crystal	symmetry	functional	result
Ti$_2$V$_2$O$_7$	P1	r²SCAN+U	C24 -5.3 GPa; C25 1.3 GPa; C26 25.3 GPa; C34 -17.0 GPa; C35 10.7 GPa; C36 32.2 GPa
Ti$_6$ZnSb	Pm$\bar{3}$	r2SCAN	C11 208 GPa; C12 66.3 GPa; C44 54.2 GPa
K2SnTe3	Cmce	r²SCAN+rVV10	C11 44.2 GPa; C12 7.7 GPa; C13 8.4 GPa; C22 34.3 GPa; C23 12.0 GPa; C33 33.5 GPa
Hf$_5$TiC$_5$	C2/m	r2SCAN	C11 435 GPa; C12 98.0 GPa; C13 122 GPa; C22 466 GPa; C23 94.7 GPa; C33 421 GPa
MgFe$_2$O$_5$	Cmcm	r²SCAN+U	C11 215 GPa; C12 97.5 GPa; C13 94.1 GPa; C22 230 GPa; C23 70.8 GPa; C33 254 GPa
Ag$_4$In$_5$Ga$_2$	P$\bar{1}$	r2SCAN	C45 -1.2 GPa; C46 -0.4 GPa; C56 -1.9 GPa
Mg14ZnCoO16	Pmmm	r²SCAN+U	C44 146 GPa; C55 146 GPa; C66 147 GPa
Nb$_3$Be$_2$	P4/mbm	r2SCAN	C11 262 GPa; C12 128 GPa; C13 121 GPa; C33 268 GPa; C44 79.8 GPa; C66 91.8 GPa
MgAu$_2$F$_{12}$	C2/c	r2SCAN	C46 1.1 GPa
Mn$_3$Cr$_2$Sn(PO$_4$)$_6$	P1	r²SCAN+U	C11 225 GPa; C12 97.5 GPa; C13 103 GPa; C22 209 GPa; C23 119 GPa; C33 228 GPa
YRhB$_4$	Pbam	r2SCAN	C44 118 GPa; C55 130 GPa; C66 208 GPa
Zr2Rh3Zn2	C2/m	r2SCAN	C11 251 GPa; C12 127 GPa; C13 105 GPa; C22 262 GPa; C23 79.4 GPa; C33 229 GPa